* RbBaSnNbO6 (space group F-43m): DFT (r2SCAN) r2SCAN electronic dielectric constant 4.60
* HgIn2Se2S2 (space group F-43m): DFT (r2SCAN) r2SCAN electronic dielectric constant 9.07
* β-tin(II) tetraborate: DFT (r2SCAN) r2SCAN electronic dielectric constant 3.74
* KSn2Se4 (space group Cm): DFT (r2SCAN) r2SCAN electronic dielectric constant 5.72
* LiSb2(PO4)3 (space group P2_1/c): DFT (r2SCAN) r2SCAN electronic dielectric constant 3.10
* chalcopyrite magnesium germanium diarsenide: DFT (r2SCAN) r2SCAN electronic dielectric constant 10.01
* Ca6N3ClF2 (space group P-3m1): DFT (r2SCAN) r2SCAN electronic dielectric constant 4.12
* Rb2GeF6 (space group P42/mnm): DFT (r2SCAN) r2SCAN electronic dielectric constant 1.69
* K3MoO5 (space group I4/m): DFT (r2SCAN) r2SCAN electronic dielectric constant 2.49